Computed values

SrRhPdGe2 [P4/nmm] by DFT (r2SCAN) -> average Bader charge of Sr 1.41 e, average Bader charge of Rh -0.61 e, average Bader charge of Pd -0.82 e, average Bader charge of Ge 0.01 e
CsCdBr3 [P63/mmc], interstitial Br by hybrid DFT (HSE06) -> charge-state transition level (0/+1) referenced to the VBM 1.42 eV, charge-state transition level (0/+1) under the CBM 2.70 eV, charge-state transition level (−1/0) referenced to the VBM 1.71 eV, charge-state transition level (−1/0) under the CBM 2.41 eV
bismuth tantalate (BiTaO₄) [Pnna], missing Bi atom, in the growth that favours it most by r2SCAN with HSE06 band edges -> formation energy with the Fermi level at midgap 1.66 eV
Cd₄Te₃Se [P4̄3m] by r2SCAN+rVV10 -> bulk modulus 45 GPa
BiAg₂Ba₂Sb [P3̄m1], 2 + 2 superlattice by PBEsol+D3(BJ) (remark: doubtful: it includes the strain energy of another functional's geometry) -> enthalpy of formation -0.7 eV atom⁻¹
K₂GeAs₂ [Ibam], C-for-As substitution by r2SCAN+rVV10 with HSE06 band edges -> charge-state transition level (−1/0) referenced to the VBM 0.87 eV, charge-state transition level (−1/0) under the CBM 0.71 eV
Ru₂SrBa₃O₉ [P3̄m1] by DFT (r2SCAN) -> shortest Ru–O distance 1.88 Å, shortest Sr–O distance 2.36 Å, shortest Ba–O distance 2.86 Å
CdI2-type calcium iodide [P3̄m1] by HSE06+D3 -> lattice parameter a 4.517 Å, cell length c 7.164 Å, volumetric mass density 3.854 g/cm³, mean nearest-neighbour (NN) spacing 3.144 Å, average distance from I to its 3 nearest neighbors 3.144 Å; vs experimental value: a = 4.502 Å (CdI2 type), density 4 g/cm³ (298 K)
Bi₅SnSr₈ [I4̄] by r2SCAN+rVV10 (remark: metallic, and in good metals electrons carry most of the heat) -> bulk modulus divided by modulus of rigidity 1.69, speed of longitudinal sound waves 3.06 km/s, transverse acoustic velocity 1.76 km/s, average speed of sound 1.95 km/s, Debye temperature (ΘD) 175 K, glass limit of κ_lat 0.33 W/m·K
Mg₄GeN₄ [P1̄] by DFT (r2SCAN) -> shear modulus 90 GPa, Young's modulus E 222 GPa
BiRh₂AsS₂ [P2₁] by PET-OMat-S (machine-learned potential) -> GH 63.86 GPa, isotropic Young's modulus in the Voigt–Reuss–Hill (VRH) scheme 162.2 GPa, ν (Hill average) 0.270, isotropic aggregate VP 4.930 km/s, aggregate shear-wave velocity VS 2.768 km/s, Debye temperature (elastic) 347.4 K
bixbyite indium sesquioxide [Ia3̄], defect pair of H in an interstitial position and a native O interstitial by PBE0 -> pair binding energy for (Hᵢ-Oᵢ)• formed from Hᵢ• + Oᵢ× (energy released on pairing) 0.15 eV
RbHS [R3m], at 3 GPa by HSE06+BSE -> EB of the lowest-lying direct exciton 0.699 eV, energy of the first bright exciton 3.870 eV, refractive index at 589 nm including excitonic effects 1.970
MnBr₂·2H₂O [C2/m] by r2SCAN+U+rVV10 -> ∂Eg/∂p 80.4 meV/GPa, calculated hydrostatic deformation potential of the gap (dE_g/dlnV) -1.62 eV, calculated change in the smallest direct energy gap per unit volumetric strain -1.72 eV, logarithmic volume derivative of the magnetic moment 0.03, incompressibility K 20.2 GPa
TiCrAgS₄ [I2₁2₁2₁] by DFT (r2SCAN) -> average phonon frequency 217 cm^-1, Debye temperature θD from the average phonon frequency 416 K, maximum phonon gap width Δω_max 12 cm^-1, energy of zero-point lattice vibrations 40.3 meV/atom, specific heat capacity at constant volume cV (T = 298 K) 0.468 kJ/(kg K)
Sc₄SiSeS₂ [P2/m] by DFT (r2SCAN) -> enthalpy of formation -1.7 eV atom⁻¹